{"compound": "Ca3Mg2Cu2P4", "space_group": "P-3m1, #164", "method": "GW (G0W0@HSE06)", "optical absorption threshold at 10 per micron [eV]": 2.730, "spectral reflectance at 589 nm [%]": 29.70, "589 nm refractive index": 3.395, "extinction coefficient k at 589 nm": 0.006, "193 nm refractive index": 2.090, "extinction coefficient k at 193 nm": 2.220}
{"compound": "coesite (silicon(IV) oxide)", "space_group": "C2/c, #15", "system": "+2% (100) biaxial strain", "method": "MVS", "optical absorption threshold at 10 per micron [eV]": 8.754, "spectral reflectance at 589 nm [%]": 4.635, "589 nm refractive index": 1.549, "extinction coefficient k at 589 nm": 0.000, "193 nm refractive index": 1.668, "extinction coefficient k at 193 nm": 0.000, "observed": "unstrained SiO2 (coesite, monoclinic, C2/c): refractive index = 1.599 (at 589 nm)"}